Within HSE, the monoclinic MgCu2SiTeSe3 (11-1) surface (Cm) (terminated by half a plane of Mg over Se, from the bulk band edges) is found to have a conduction band minimum below the vacuum level of 3.74 eV.
YMg11In (C2/m) was studied in r²SCAN, where its stiffness matrix element C44 equals 39.6 GPa, its stiffness matrix element C55 equals 32.1 GPa, its stiffness matrix element C66 equals 30.9 GPa, its stiffness matrix element C15 equals -0.8 GPa, its stiffness matrix element C25 equals -3.3 GPa and its stiffness matrix element C35 equals 0.6 GPa.
trigonal VMnInCl6 (P312) was studied in GGA-PBEsol, where its formation enthalpy equals -1.10 eV/atom.
SiTe glass (atomic ratio Si:Te = 34:66) was studied in r²SCAN+rVV10 (remark: a learned potential made the glass; this method failed its lab check; its conductivities tend to be low), where its κ_AF at 300 K equals 0.119 W/m-K and its α(300 K) equals 0.111 mm²/s.
Within HSE03+SOC, rhombohedral AgAl3Ba2 (R-3m) is found to have a density of electronic states g(E) within roughly 0.2 eV on either side of the Fermi level of 0.485 states/eV per atom.
Within r²SCAN+rVV10, Ag2CdSnTe2Se2 (Fmm2) is found to have an elongation of the equilibrium morphology of 1.02, a flatness of the crystal's equilibrium form of 1.266, an area fraction of the dominant facet family in the Wulff shape of 22 %, a ⟨γ⟩_Wulff of 0.42 J/m^2, an E_f of a 5 nm nanoparticle of -0.190 eV/atom and a sphericity of the Wulff shape of 0.95.
rhombohedral CuAs2Cl (R3m) was studied in r²SCAN+rVV10, where its formation enthalpy equals -0.27 eV/atom.
maricite sodium iron(II) phosphate was studied in r²SCAN+U, where its energy above the convex hull equals 45 meV atom⁻¹ and its ρ equals 3.55 g/cm^3. In the lab, NaFePO4 (Pnma) shows a density of 3.66 g/cm³ (maricite).
Within r²SCAN, Ca2AuSi (P21/m) is found to have a reflectance trough wavelength of 400 nm and a dip reflectance of 36 %.
orthorhombic Sm7Li8Ge10 (Cmmm) was studied in r²SCAN, where its stiffness matrix element C11 equals 108 GPa, its stiffness matrix element C12 equals 26.8 GPa, its stiffness matrix element C13 equals 46.2 GPa, its stiffness matrix element C22 equals 157 GPa, its stiffness matrix element C23 equals 25.3 GPa and its stiffness matrix element C33 equals 140 GPa.
tetragonal Zr9S2(110)/orthorhombic Ca3GeO(100) was studied in r²SCAN+rVV10 (remark: this method failed a lab check: work of separation), where its W_sep equals 1.73 J/m^2.
Within perturbation theory (r²SCAN), monoclinic ZnCu2GeTe4 (Pc) (temperature: 600, bands: hse06, carriers: holes, doping: 19) is found to have a clamped-ion permittivity ε_∞ used for AMSET transport calculations of 13.1.
Within r²SCAN+rVV10, orthorhombic silicon(IV) sulfide (Ibam) is found to have a κ_L along a at 300 K (BTE, r2SCAN) of 1.07 W/m-K, a κ_L along b at 300 K (r2SCAN, phonon BTE) of 1.21 W/m-K, a phonon thermal conductivity along the c axis at 300 K from r2SCAN Boltzmann transport calculations of 35.25 W/m-K, a mean free path above which phonons carry half of the heat at 300 K (Boltzmann transport, r²SCAN) of 29.3 nm, a mean κ_lat at 300 K with no phonon–isotope scattering (r2SCAN phonon BTE) of 12.73 W/m-K and a four-phonon contribution to the total scattering rate of heat-carrying phonons at 300 K (BTE, r2SCAN) of 20.4 %.
tetragonal GaPd6Sb (P4/mmm) was studied in r²SCAN, where its bulk modulus B equals 171 GPa.
orthorhombic Sr3Li4P4 (Immm) was studied in r²SCAN, where its effective mass of electrons equals 0.55 mₑ.
Within GGA-PBEsol, tetragonal Al2InZr (P4/mmm) is found to have a lowest optical phonon frequency at Γ (imaginary shown as negative) of 126.1 cm^-1, a basal-plane resistivity due to electron-phonon scattering at 300 K of 15.66 micro-ohm cm, a phonon contribution to the c-axis resistivity at 300 K of 13.45 micro-ohm cm, an EPC constant λ of 0.514 and an electron mean free path λ (300 K) of 7.112 nm.